r2SCAN+U + spin-orbit coupling predicts that Ba2Ni3O8 (C2/m) (remark: The undoped crystal's own electrons and holes change the coefficient by 10 μV/K or more up to 10¹⁸ per cm³ at 600 K and up to 10¹⁹ at 900 K, and the second set's often at heavier doping and lower temperature too. Those values hang on the gap, and on giving electrons and holes the same relaxation time. HSE06 gives these bands a gap of 2.23 eV) has an intrinsic conductivity per unit relaxation time (σ/τ) at T = 600 K of 0.0013 ×10¹⁸ per Ω m s and an intrinsic conductivity per unit relaxation time (σ/τ) at T = 900 K of 0.040 ×10¹⁸ per Ω m s.

r2SCAN + spin-orbit coupling gives Hg2Cd2ZnSe5 (I-4m2) (remark: The undoped crystal's own electrons and holes change the coefficient by 10 μV/K or more up to 10¹⁹ per cm³ at 600 K and up to 10²⁰ at 900 K, and the second set's often at heavier doping and lower temperature too. Those values, of which some even have their sign reversed, hang on the gap, and on giving electrons and holes the same relaxation time. r2SCAN usually makes a gap too narrow. HSE06 gives these bands a gap of 0.68 eV) an intrinsic conductivity per unit relaxation time (σ/τ) at T = 300 K of 0.010 ×10¹⁸ per Ω m s, an intrinsic conductivity per unit relaxation time (σ/τ) at T = 600 K of 0.28 ×10¹⁸ per Ω m s and an intrinsic conductivity per unit relaxation time (σ/τ) at T = 900 K of 0.98 ×10¹⁸ per Ω m s.

r2SCAN + spin-orbit coupling gives Sr2CaIn2As4 (C2/m) (remark: The undoped crystal's own electrons and holes change the coefficient by 10 μV/K or more up to 10¹⁸ per cm³ at 600 K and up to 10¹⁹ at 900 K, and the second set's often at heavier doping and lower temperature too. Those values, of which some even have their sign reversed, hang on the gap, and on giving electrons and holes the same relaxation time. r2SCAN usually makes a gap too narrow. HSE06 gives these bands a gap of 0.73 eV) a ratio of electrical conductivity to relaxation time along the highest-conductivity axis at 300 K without doping of 0.00044 ×10¹⁸ per Ω m s, a ratio of electrical conductivity to relaxation time along the highest-conductivity axis at 600 K without doping of 0.11 ×10¹⁸ per Ω m s, a ratio of electrical conductivity to relaxation time along the highest-conductivity axis at 900 K without doping of 0.91 ×10¹⁸ per Ω m s, a second-largest principal value of intrinsic σ/τ at 300 K of 0.00033 ×10¹⁸ per Ω m s, a second-largest principal value of intrinsic σ/τ at 600 K of 0.079 ×10¹⁸ per Ω m s and a second-largest principal value of intrinsic σ/τ at 900 K of 0.62 ×10¹⁸ per Ω m s.

r2SCAN + spin-orbit coupling gives pyrochlore Y2Pt2O7 (remark: The holes are so heavy that they may hop rather than move in bands, which the calculation assumes) an intrinsic conductivity per unit relaxation time (σ/τ) at T = 900 K of 0.00034 ×10¹⁸ per Ω m s.